First-principles data

Compound & Space group & System & Method & Computed energy band gap [eV] & measured \\
\hline
rhombohedral AlCuP$_{2}$S$_{6}$ & R3 & - & r²SCAN+rVV10 & 2.51 & - \\
stannite copper zinc germanium selenide & - & under +1.8% shear between [001] and [100] & CAM-B3LYP & 3.37 & unstrained Cu2ZnGeSe4 (tetragonal): band gap 1.63 eV \\
triclinic AsCdNi$_{2}$O$_{6}$ & P1 & - & HSE & 2.06 & - \\
rhombohedral Cl$_{18}$Nb$_{6}$Y & R-3 & - & HSE & 0.65 & - \\
monoclinic In$_{3}$O$_{6}$Sn$_{2}$Ti & C2/c & - & HISS & 0.00 & - \\
tetragonal Cr$_{3}$FeV$_{4}$ & P4/mmm & - & r²SCAN & 0.00 & - \\
Ga3NP2 & Imm2 & on the lattice of Al3NP2 & DFT-LDA & 0.39 & - \\
Co2FeSi & Fm-3m & - & HSEsol & 0.00 & - \\
10H-silicon carbide & P3m1 & - & HSE & 3.26 & SiC (4H, P63mc): band gap 3.23 eV (indirect) \\
tetragonal Rb$_{2}$NaCmF$_{6}$ & I4/m & - & HSE & 6.09 & - \\
cubic CaF$_{6}$Sn & Fm-3m & - & GW (G₀W₀@r²SCAN) & 10.98 & - \\
rhombohedral HoLiSe$_{2}$(11-20) slab & R-3m & 4.0 Å slab & HSE & 3.56 & - \\